Computed values

[r2SCAN] tetragonal Sr₅Cu₂O₈ (space group I4/mmm, no. 139): isochoric heat capacity (50 K) = 58 J/(mol K), isochoric heat capacity (100 K) = 150 J/(mol K), isochoric heat capacity (200 K) = 261 J/(mol K), isochoric heat capacity (298 K) = 312 J/(mol K), isochoric heat capacity (600 K) = 356 J/(mol K), isochoric heat capacity (1000 K) = 368 J/(mol K)
[r2SCAN] tetragonal BaBe₂N₂ (space group I4/mcm, no. 140): isochoric heat capacity (50 K) = 16.5 J/(mol K), isochoric heat capacity (100 K) = 34.5 J/(mol K), isochoric heat capacity (200 K) = 59.5 J/(mol K), isochoric heat capacity (298 K) = 79.5 J/(mol K), isochoric heat capacity (600 K) = 108.0 J/(mol K), isochoric heat capacity (1000 K) = 118.0 J/(mol K)
[r²SCAN+rVV10] monoclinic As₂O₃ (space group P2₁, no. 4): isochoric heat capacity (50 K) = 23.5 J/(mol K), isochoric heat capacity (100 K) = 45.0 J/(mol K), isochoric heat capacity (200 K) = 76.0 J/(mol K), isochoric heat capacity (298 K) = 94.5 J/(mol K), isochoric heat capacity (600 K) = 115.0 J/(mol K), isochoric heat capacity (1000 K) = 121.0 J/(mol K) [experiment: As2O3 (arsenolite, Fd-3m): heat capacity 95.65 J/(mol K) (298 K)]
[r2SCAN] tetragonal CdSiN₂ (space group I4̄2d, no. 122): isochoric heat capacity (50 K) = 11.6 J/(mol K), isochoric heat capacity (100 K) = 26.0 J/(mol K), isochoric heat capacity (200 K) = 49.2 J/(mol K), isochoric heat capacity (298 K) = 65.6 J/(mol K), isochoric heat capacity (600 K) = 87.6 J/(mol K), isochoric heat capacity (1000 K) = 94.8 J/(mol K)
[r²SCAN+rVV10] Rb2PrCl5 (space group Pnma): isochoric heat capacity (50 K) = 84.8 J/(mol K), isochoric heat capacity (100 K) = 148.0 J/(mol K), isochoric heat capacity (200 K) = 183.2 J/(mol K), isochoric heat capacity (298 K) = 192.0 J/(mol K), isochoric heat capacity (600 K) = 197.6 J/(mol K), isochoric heat capacity (1000 K) = 199.2 J/(mol K)
[r2SCAN] orthorhombic NaTaO₃ (space group Pnma, no. 62): isochoric heat capacity (50 K) = 17.0 J/(mol K), isochoric heat capacity (100 K) = 47.0 J/(mol K), isochoric heat capacity (200 K) = 82.5 J/(mol K), isochoric heat capacity (298 K) = 99.5 J/(mol K), isochoric heat capacity (600 K) = 116.5 J/(mol K), isochoric heat capacity (1000 K) = 121.5 J/(mol K)
[r2SCAN] orthorhombic ordered Cd₀.₇₅Zn₀.₂₅O (space group Pmn2₁, no. 31): isochoric heat capacity (50 K) = 12.6 J/(mol K), isochoric heat capacity (100 K) = 22.0 J/(mol K), isochoric heat capacity (200 K) = 35.4 J/(mol K), isochoric heat capacity (298 K) = 41.8 J/(mol K), isochoric heat capacity (600 K) = 47.6 J/(mol K), isochoric heat capacity (1000 K) = 49.0 J/(mol K)
[r2SCAN] monoclinic Pr(SO₄)(OH) (space group P2₁/c, no. 14): isochoric heat capacity (50 K) = 24.0 J/(mol K), isochoric heat capacity (100 K) = 57.6 J/(mol K), isochoric heat capacity (200 K) = 99.2 J/(mol K), isochoric heat capacity (298 K) = 125.6 J/(mol K), isochoric heat capacity (600 K) = 164.8 J/(mol K), isochoric heat capacity (1000 K) = 181.6 J/(mol K)
[r2SCAN] antiperovskite Mn₃ZnN: isochoric heat capacity (50 K) = 21.0 J/(mol K), isochoric heat capacity (100 K) = 59.0 J/(mol K), isochoric heat capacity (200 K) = 92.5 J/(mol K), isochoric heat capacity (298 K) = 106.5 J/(mol K), isochoric heat capacity (600 K) = 119.0 J/(mol K), isochoric heat capacity (1000 K) = 122.5 J/(mol K)
[r²SCAN+U] Bi5Fe2O12 (space group C2/m): isochoric heat capacity (50 K) = 87 J/(mol K), isochoric heat capacity (100 K) = 198 J/(mol K), isochoric heat capacity (200 K) = 340 J/(mol K), isochoric heat capacity (298 K) = 401 J/(mol K), isochoric heat capacity (600 K) = 454 J/(mol K), isochoric heat capacity (1000 K) = 466 J/(mol K)
[r²SCAN+rVV10] Cs2Te5 (space group Cmcm): isochoric heat capacity (50 K) = 119.0 J/(mol K), isochoric heat capacity (100 K) = 155.4 J/(mol K), isochoric heat capacity (200 K) = 169.4 J/(mol K), isochoric heat capacity (298 K) = 172.2 J/(mol K), isochoric heat capacity (600 K) = 174.3 J/(mol K), isochoric heat capacity (1000 K) = 174.3 J/(mol K)
[r²SCAN+rVV10] monoclinic HfTeSe (space group C2/m, no. 12): isochoric heat capacity (50 K) = 31.8 J/(mol K), isochoric heat capacity (100 K) = 56.7 J/(mol K), isochoric heat capacity (200 K) = 69.6 J/(mol K), isochoric heat capacity (298 K) = 72.3 J/(mol K), isochoric heat capacity (600 K) = 74.1 J/(mol K), isochoric heat capacity (1000 K) = 74.7 J/(mol K)
[r2SCAN] orthorhombic Na₃AgS₂ (space group Ibam, no. 72): isochoric heat capacity (50 K) = 45.0 J/(mol K), isochoric heat capacity (100 K) = 94.2 J/(mol K), isochoric heat capacity (200 K) = 130.2 J/(mol K), isochoric heat capacity (298 K) = 140.4 J/(mol K), isochoric heat capacity (600 K) = 147.0 J/(mol K), isochoric heat capacity (1000 K) = 148.8 J/(mol K)
[r²SCAN+rVV10] antiperovskite Sr₃SnO: isochoric heat capacity (50 K) = 51.0 J/(mol K), isochoric heat capacity (100 K) = 88.0 J/(mol K), isochoric heat capacity (200 K) = 111.5 J/(mol K), isochoric heat capacity (298 K) = 118.5 J/(mol K), isochoric heat capacity (600 K) = 123.0 J/(mol K), isochoric heat capacity (1000 K) = 124.0 J/(mol K)
[r²SCAN+rVV10] monoclinic C₂H₇NS (space group Cc, no. 9): isochoric heat capacity (50 K) = 26 J/(mol K), isochoric heat capacity (100 K) = 46 J/(mol K), isochoric heat capacity (200 K) = 69 J/(mol K), isochoric heat capacity (298 K) = 90 J/(mol K), isochoric heat capacity (600 K) = 151 J/(mol K), isochoric heat capacity (1000 K) = 200 J/(mol K)
[r²SCAN+U] monoclinic AgMn₃O₈ (space group C2/m, no. 12): isochoric heat capacity (50 K) = 37 J/(mol K), isochoric heat capacity (100 K) = 98 J/(mol K), isochoric heat capacity (200 K) = 181 J/(mol K), isochoric heat capacity (298 K) = 226 J/(mol K), isochoric heat capacity (600 K) = 275 J/(mol K), isochoric heat capacity (1000 K) = 290 J/(mol K)
[r²SCAN+U] trigonal NiPt₂O₆ (space group P3̄1m, no. 162): isochoric heat capacity (50 K) = 21.6 J/(mol K), isochoric heat capacity (100 K) = 61.2 J/(mol K), isochoric heat capacity (200 K) = 125.1 J/(mol K), isochoric heat capacity (298 K) = 164.7 J/(mol K), isochoric heat capacity (600 K) = 206.1 J/(mol K), isochoric heat capacity (1000 K) = 217.8 J/(mol K)
[r2SCAN] monoclinic Ba₆Ca₂RuIr₃O₁₈ (space group Cm, no. 8): isochoric heat capacity (50 K) = 168 J/(mol K), isochoric heat capacity (100 K) = 327 J/(mol K), isochoric heat capacity (200 K) = 519 J/(mol K), isochoric heat capacity (298 K) = 615 J/(mol K), isochoric heat capacity (600 K) = 708 J/(mol K), isochoric heat capacity (1000 K) = 732 J/(mol K)
[r²SCAN+rVV10] 1T-HfS₂: isochoric heat capacity (50 K) = 16.8 J/(mol K), isochoric heat capacity (100 K) = 37.2 J/(mol K), isochoric heat capacity (200 K) = 60.0 J/(mol K), isochoric heat capacity (298 K) = 67.5 J/(mol K), isochoric heat capacity (600 K) = 72.9 J/(mol K), isochoric heat capacity (1000 K) = 74.1 J/(mol K)
[r²SCAN+rVV10] SrLaAuTe3 (space group Pnma): isochoric heat capacity (50 K) = 88.8 J/(mol K), isochoric heat capacity (100 K) = 128.4 J/(mol K), isochoric heat capacity (200 K) = 144.0 J/(mol K), isochoric heat capacity (298 K) = 147.0 J/(mol K), isochoric heat capacity (600 K) = 148.8 J/(mol K), isochoric heat capacity (1000 K) = 149.4 J/(mol K)
[r2SCAN] Gd2Zr2O7 (space group Fd-3m): isochoric heat capacity (50 K) = 46 J/(mol K), isochoric heat capacity (100 K) = 103 J/(mol K), isochoric heat capacity (200 K) = 180 J/(mol K), isochoric heat capacity (298 K) = 220 J/(mol K), isochoric heat capacity (600 K) = 257 J/(mol K), isochoric heat capacity (1000 K) = 268 J/(mol K)
[r2SCAN] orthorhombic NbRhSi (space group Pnma, no. 62): isochoric heat capacity (50 K) = 10.8 J/(mol K), isochoric heat capacity (100 K) = 33.9 J/(mol K), isochoric heat capacity (200 K) = 57.6 J/(mol K), isochoric heat capacity (298 K) = 66.0 J/(mol K), isochoric heat capacity (600 K) = 72.3 J/(mol K), isochoric heat capacity (1000 K) = 73.8 J/(mol K)
[r2SCAN] orthorhombic ordered Hg₀.₂₅Zn₀.₇₅S (space group Pmn2₁, no. 31): isochoric heat capacity (50 K) = 14.4 J/(mol K), isochoric heat capacity (100 K) = 27.6 J/(mol K), isochoric heat capacity (200 K) = 41.2 J/(mol K), isochoric heat capacity (298 K) = 45.6 J/(mol K), isochoric heat capacity (600 K) = 48.8 J/(mol K), isochoric heat capacity (1000 K) = 49.4 J/(mol K)
[r²SCAN+rVV10] rhombohedral ordered KI₀.₅Br₀.₅ (space group R3̄m, no. 166): isochoric heat capacity (50 K) = 30.2 J/(mol K), isochoric heat capacity (100 K) = 43.2 J/(mol K), isochoric heat capacity (200 K) = 48.0 J/(mol K), isochoric heat capacity (298 K) = 49.0 J/(mol K), isochoric heat capacity (600 K) = 49.6 J/(mol K), isochoric heat capacity (1000 K) = 49.8 J/(mol K)
[r²SCAN+rVV10] cubic MgSc₂Te₄ (space group Fd3̄m, no. 227): isochoric heat capacity (50 K) = 70.7 J/(mol K), isochoric heat capacity (100 K) = 123.2 J/(mol K), isochoric heat capacity (200 K) = 157.5 J/(mol K), isochoric heat capacity (298 K) = 166.6 J/(mol K), isochoric heat capacity (600 K) = 172.2 J/(mol K), isochoric heat capacity (1000 K) = 173.6 J/(mol K)
[r2SCAN] cubic PtS₂ (space group Fd3̄m, no. 227): isochoric heat capacity (50 K) = 12.0 J/(mol K), isochoric heat capacity (100 K) = 30.9 J/(mol K), isochoric heat capacity (200 K) = 56.4 J/(mol K), isochoric heat capacity (298 K) = 65.4 J/(mol K), isochoric heat capacity (600 K) = 72.3 J/(mol K), isochoric heat capacity (1000 K) = 73.8 J/(mol K) [experiment: PtS2 (P-3m1): heat capacity 15.75 cal/(mol K) (298 K)]
[r2SCAN] tetragonal La₂Ag₂O₂SeS (space group P4mm, no. 99): isochoric heat capacity (50 K) = 69.6 J/(mol K), isochoric heat capacity (100 K) = 124.0 J/(mol K), isochoric heat capacity (200 K) = 167.2 J/(mol K), isochoric heat capacity (298 K) = 183.2 J/(mol K), isochoric heat capacity (600 K) = 195.2 J/(mol K), isochoric heat capacity (1000 K) = 197.6 J/(mol K)
[r2SCAN] monoclinic Ag₂In₂GeO₆ (space group C2/m, no. 12): isochoric heat capacity (50 K) = 52 J/(mol K), isochoric heat capacity (100 K) = 100 J/(mol K), isochoric heat capacity (200 K) = 175 J/(mol K), isochoric heat capacity (298 K) = 217 J/(mol K), isochoric heat capacity (600 K) = 257 J/(mol K), isochoric heat capacity (1000 K) = 268 J/(mol K)
[r²SCAN+rVV10] Ba5P9 (space group Fdd2): isochoric heat capacity (50 K) = 127 J/(mol K), isochoric heat capacity (100 K) = 220 J/(mol K), isochoric heat capacity (200 K) = 294 J/(mol K), isochoric heat capacity (298 K) = 321 J/(mol K), isochoric heat capacity (600 K) = 342 J/(mol K), isochoric heat capacity (1000 K) = 346 J/(mol K)
[r2SCAN] Sc2Al (space group P63/mmc): isochoric heat capacity (50 K) = 15.6 J/(mol K), isochoric heat capacity (100 K) = 42.0 J/(mol K), isochoric heat capacity (200 K) = 63.3 J/(mol K), isochoric heat capacity (298 K) = 69.3 J/(mol K), isochoric heat capacity (600 K) = 73.5 J/(mol K), isochoric heat capacity (1000 K) = 74.4 J/(mol K)
[r2SCAN] cubic Sr₂FeH₆ (space group Fm3̄m, no. 225): isochoric heat capacity (50 K) = 23.4 J/(mol K), isochoric heat capacity (100 K) = 52.2 J/(mol K), isochoric heat capacity (200 K) = 78.3 J/(mol K), isochoric heat capacity (298 K) = 104.4 J/(mol K), isochoric heat capacity (600 K) = 162.9 J/(mol K), isochoric heat capacity (1000 K) = 196.2 J/(mol K)
[r²SCAN+rVV10] elpasolite Cs₂NaInCl₆: isochoric heat capacity (50 K) = 116 J/(mol K), isochoric heat capacity (100 K) = 185 J/(mol K), isochoric heat capacity (200 K) = 228 J/(mol K), isochoric heat capacity (298 K) = 239 J/(mol K), isochoric heat capacity (600 K) = 247 J/(mol K), isochoric heat capacity (1000 K) = 248 J/(mol K)